First-principles data

Within r2SCAN+rVV10 with independent particles and HSE06's gap, where absorption reaches 1 per μm, Ag3Se2TaTe2 (space group Cmm2, no. 35) (remark: by direct transitions alone, 0.54 eV above the indirect gap) is found to have an E(α = 1 μm⁻¹) of 2.51 eV.
Within r2SCAN+rVV10 with independent particles and HSE06's gap, where absorption reaches 1 per μm, MgP4Te (space group Pc) (gap: HSE06, wavelength: 589, thickness: 500) is found to have an E(α = 1 μm⁻¹) of 0.78 eV.